Q: What does PBEsol give for Ge1 Hg2 Se2 Si1 (Pc)?
A: The calculated band gap is 0.00 eV.

Q: What does r²SCAN+U+rVV10 give for RbCu2MnCl8 (P-1)?
A: The calculated band gap is 0.44 eV.

Q: What does HSE06 give for As1 Pb1 Se1 (Pnna)?
A: The calculated band gap is 0.00 eV.

Task: estimate the r2SCAN result for Li3Y3HfSe8 (R-3m).
Answer: calculated band gap 1.69 eV

Task: estimate the r2SCAN result for HfCo2P2 (I4/mmm).
Answer: calculated band gap 0.00 eV

Task: estimate the HSE06 result for the (100) surface of Ca1 Cl1 In1 O2 (C2/m) (16.2-Å-thick slab).
Answer: calculated band gap 3.35 eV

Task: estimate the HSE06 result for Al6 B4 Cu2 O17 (Cm).
Answer: calculated band gap 4.13 eV

Q: What does WC give for Ga1 In6 Sb7 (R3)?
A: The calculated band gap is 0.00 eV.

Task: estimate the DSH result for C7H3ClN2O2 (P-1) (at 6 GPa).
Answer: calculated band gap 4.41 eV

Task: estimate the r2SCAN result for La1 O4 Sr3 (Pm-3m).
Answer: calculated band gap 0.00 eV

Q: What does GW (G0W0 from r²SCAN) give for Rb2BeSiO4 (F-43m)?
A: The calculated band gap is 7.91 eV.

Task: estimate the DD-r²SCANH result for Zr2SOH2Br2 (Pm) (+3.6% shear strain between [100] and [010]).
Answer: calculated band gap 3.63 eV